Computed values

According to BEEF-vdW, N2H8AtCl (F-43m, No. 216) has a cell volume (48 atoms) of 630.5 Å³.
At the PBEsol level, NiPd5GeSi2 (Amm2, No. 38) shows a cell volume (18 atoms) of 246.8 Å³ and a volume per atom of 13.71 Å³.
According to PBEsol, tungsten gallium selenide (W4GaSe8) (F-43m, No. 216) has a cell volume of 1036 Å³ and a number of atoms in the cell of 52.
At the r²SCAN level, sodium cobalt vanadium oxide (Na2CoVO4) (Pc, No. 7) shows a cell volume (Z = 2) of 214.6 Å³ and a volume per atom of 13.41 Å³.
At the PET-OMat-S (machine-learned potential) level, niobium tungsten vanadium silicide (NbW2VSi5) (Cm, No. 8) shows a cell volume (18 atoms) of 255.5 Å³.
According to r²SCAN, SbBi3 (Im-3m, No. 229) has a cell volume (Z = 2) of 265.5 Å³ and a volume per atom of 33.19 Å³.
According to r²SCAN+U, gamma-LiFeO2 has a cell volume of 143.2 Å³, a number of atoms in the cell of 16 and a volume per atom of 8.950 Å³.
At the PBE level, lithium indium gallium selenide (Li2InGaSe4) (Pm, No. 6) shows a cell volume (8 atoms) of 205.0 Å³.
According to PBE, hafnium tin selenide (HfSnSe4) (R-3m, No. 166) has a cell volume (hexagonal axes, 18 atoms) of 457.1 Å³ and a volume per atom of 25.40 Å³.
At the EAM (force field) level, CoNi3Cu10 (C2) shows a cell volume of 324.4 Å³, a number of formula units Z of 2 and a volume per atom of 11.58 Å³.
At the r²SCAN+SOC level, Ca2Os2Ge2C (C2/m) shows a cell volume of 253.9 Å³ and a number of formula units Z of 2.
According to HSEsol, the La-Y-Au-Ga compound La5YAu4Ga2 (I4mm, No. 107) has a cell volume of 612.6 Å³ and a number of formula units Z of 2.
According to PET-OMat-S (machine-learned potential), zinc-blende ZnS (F-43m) has a cell volume of 161.6 Å³ and a number of formula units Z of 4.
At the r²SCAN+rVV10 level, Ni2OH2 (Cmm2) shows a cell volume of 1266 Å³, a number of atoms in the cell of 160 and a volume per atom of 7.910 Å³.
At the PET-OMAD-S (machine-learned potential) level, magnesium zinc oxide (Mg4ZnO5) (R-3m, No. 166) shows a cell volume (hexagonal axes) of 283.4 Å³ and a number of formula units Z of 3.
At the r²SCAN+rVV10 level, MgCdSn2O4 (P4mm) shows a cell volume of 119.0 Å³, a number of atoms in the cell of 8 and a volume per atom of 14.87 Å³.
According to r²SCAN+U, potassium cobalt oxide (KCoO2) (P21/c, No. 14) has a cell volume (Z = 4) of 261.0 Å³ and a volume per atom of 16.31 Å³.
At the r²SCAN+rVV10 level, Ba4PbCl10 (R-3m) shows a cell volume (hexagonal axes) of 1413 Å³ and a number of atoms in the cell of 45.
According to LDA, Nb2Se5 (Pmmn) has a cell volume (Z = 2) of 394.4 Å³.
According to LDA, titanium cobalt silicide (TiCoSi) (P4/nmm, No. 129) has a cell volume (Z = 2) of 76.09 Å³ and a volume per atom of 12.68 Å³.
At the PBEsol level, Cu2ZnIn2Se3S2 (Cm, No. 8) shows a cell volume (20 atoms) of 446.6 Å³ and a volume per atom of 22.33 Å³.
At the r²SCAN level, TaTiCN (P4/mmm, No. 123) shows a cell volume of 41.56 Å³, a number of atoms in the cell of 4 and a volume per atom of 10.39 Å³.
According to SevenNet-l3i5 (machine-learned potential), Li2NbAsO6 (R3, No. 146) has a cell volume (hexagonal axes) of 323.8 Å³, a number of atoms in the cell of 30 and a volume per atom of 10.79 Å³.
At the r²SCAN level, actinium magnesium tantalum oxide (Ac3Mg2TaO9) (P-3m1, No. 164) shows a cell volume (Z = 1) of 195.9 Å³ and a volume per atom of 13.06 Å³.
At the PET-MAD-S 1.6 (machine-learned potential) level, h-BaTiO3 shows a cell volume of 395.3 Å³ and a number of formula units Z of 6.
According to LDA, lithium beryllium arsenide (LiBeAs) (P4/nmm, No. 129) has a cell volume of 82.27 Å³, a number of atoms in the cell of 6 and a volume per atom of 13.71 Å³.
At the PBE level, the Sm-Pd-Hg compound SmPdHg (P-62m, No. 189) shows a cell volume of 204.2 Å³ and a number of formula units Z of 3.
At the PBEsol level, Sc2GeSnO7 (Cm, No. 8) shows a cell volume of 292.7 Å³ and a number of atoms in the cell of 22.
According to BLYP, cobalt silver telluride (CoAgTe4) (P2/m, No. 10) has a cell volume (Z = 1) of 178.5 Å³.
According to PBEsol, titanium niobium manganese phosphide (TiNb2MnP2) (Pmn21, No. 31) has a cell volume (Z = 2) of 165.3 Å³ and a volume per atom of 13.77 Å³.
At the OFR2 level, LaPtGe2Sn (I4mm, No. 107) shows a cell volume of 217.4 Å³ and a number of atoms in the cell of 10.
At the r²SCAN level, barium titanium molybdenum oxide (Ba2TiMoO6) (Fm-3m, No. 225) shows a cell volume of 519.9 Å³ and a number of atoms in the cell of 40.